First-principles data

infinite-layer LaNiO2, -3% equibiaxial strain in (100)
functional: PBEsol+DMFT
remark: doubtful: the differences between the cells may be largely numerical noise or rounding
linear specific heat coefficient γ: 22.820 mJ/(mol K²)

rhombohedral Y2Fe17 [R-3m]
functional: PBEsol+DMFT
linear specific heat coefficient γ: 306.3 mJ/(mol K²)

monoclinic VFe2Pt2 [C2/m]
functional: PBEsol+DMFT
linear specific heat coefficient γ: 50.50 mJ/(mol K²)

monoclinic Sr2Ru3O8 [C2/m]
functional: r2SCAN
C_V,m at 50 K: 40 J/(mol K)
C_V,m at 100 K: 104 J/(mol K)
C_V,m at 200 K: 202 J/(mol K)
C_V,m at 298 K: 254 J/(mol K)
C_V,m at 600 K: 303 J/(mol K)
C_V,m at 1000 K: 316 J/(mol K)

monoclinic Hf6P2N [C2/m]
functional: r2SCAN
energy above the convex hull: 19 meV per atom
crystal binding energy relative to isolated atoms: 6.70 eV/atom
DOS(E_F): 0.43 per eV per atom
bare linear specific-heat coefficient γ_b: 9.09 mJ/(mol K²)
density ρ: 12.45 g cm⁻³
E_form (SOC): -1.181 eV/atom

cubic Sr2AuSb [Fm-3m]
functional: PET-OMAD-S (machine-learned potential)
lowest zone-centre optic mode frequency (negative when imaginary): 42.17 cm-1
isotropically averaged linear thermal expansion coefficient (TEC) at 300 K: 22.99 ×10⁻⁶ K⁻¹
Grüneisen parameter at 300 K: 2.060
constant-pressure heat capacity (Cp) at 300 K: 102.40 J/(mol K)
S(298.15 K): 206.36 J/(mol K)

cubic V2WOs [Fm-3m]
functional: r2SCAN
energy above the convex hull: 20 meV per atom
crystal binding energy relative to isolated atoms: 6.66 eV/atom
DOS(E_F): 0.46 per eV per atom
bare linear specific-heat coefficient γ_b: 4.28 mJ/(mol K²)
density ρ: 14.19 g cm⁻³
E_form (SOC): -0.304 eV/atom

triclinic LaFeGe2 [P-1]
functional: r2SCAN
energy above the convex hull: 45 meV per atom
crystal binding energy relative to isolated atoms: 4.64 eV/atom
DOS(E_F): 0.41 per eV per atom
bare linear specific-heat coefficient γ_b: 3.88 mJ/(mol K²)
density ρ: 6.97 g cm⁻³